Compound & Symmetry & Theory & Effective hole mass in the layer plane [m_e] & Valence-band density-of-states effective mass [m_e] & Valence band effective density of states N$_{v}$ at 300 K [cm⁻³] & VB1–VB2 splitting in the spin channel of the VBM [eV] & Energy spacing ΔE between the α- and β-spin valence-band tops [eV] \\
\hline
NaCrGe2Cl8 & P-1 & r²SCAN+U+rVV10 & 3.2 & 3.8 & 1.9e+20 & 0.09 & 0.01 \\